First-principles data

## BeZnSe2 (space group No. 122)
G0W0 from r2SCAN (with r2SCAN's spin-orbit coupling added) results
computed least direct gap by G0W0 with spin-orbit coupling: 3.96 eV
computed excess of the least direct gap over the band gap by G0W0 with spin-orbit coupling: 0.00 eV

## CdZn2Te3 (space group Cc)
G0W0 from r2SCAN (with r2SCAN's spin-orbit coupling added) results
computed least direct gap by G0W0 with spin-orbit coupling: 1.96 eV
computed excess of the least direct gap over the band gap by G0W0 with spin-orbit coupling: 0.00 eV

## BeZn3S4 (space group No. 121)
G0W0 from r2SCAN (with r2SCAN's spin-orbit coupling added) results
computed least direct gap by G0W0 with spin-orbit coupling: 4.39 eV
computed excess of the least direct gap over the band gap by G0W0 with spin-orbit coupling: 0.00 eV

## weberite-type Ca2Sb2O7
G0W0 from r2SCAN (with r2SCAN's spin-orbit coupling added) results
computed least direct gap by G0W0 with spin-orbit coupling: 4.85 eV
computed excess of the least direct gap over the band gap by G0W0 with spin-orbit coupling: 0.28 eV

## TiYSbO6 (space group No. 149)
G0W0 from r2SCAN (with r2SCAN's spin-orbit coupling added) results
computed least direct gap by G0W0 with spin-orbit coupling: 5.34 eV
computed excess of the least direct gap over the band gap by G0W0 with spin-orbit coupling: 0.16 eV

## LaAsS4 (space group No. 11)
G0W0 from r2SCAN (with r2SCAN's spin-orbit coupling added) results
computed least direct gap by G0W0 with spin-orbit coupling: 2.81 eV
computed excess of the least direct gap over the band gap by G0W0 with spin-orbit coupling: 0.03 eV

## α-AlLiO2 (space group No. 166)
G0W0 from r2SCAN results
computed least direct gap by G0W0 with spin-orbit coupling: 10.21 eV
computed excess of the least direct gap over the band gap by G0W0 with spin-orbit coupling: 0.11 eV